Calculated properties

WPt₂Co (space group No. 63) | PBEsol+DMFT | electronic heat capacity coefficient 16.096 mJ/(mol K²)
ZrTiFe2Ir2Ga2 (space group P-4m2) | PBEsol+DMFT | electronic heat capacity coefficient 2.592 mJ/(mol K²)
MoW2 (space group Cmme) | PBEsol+DMFT | electronic heat capacity coefficient 3.549 mJ/(mol K²)
PdPtBr₆ (space group No. 148) | PBEsol+DMFT | electronic heat capacity coefficient 24.680 mJ/(mol K²)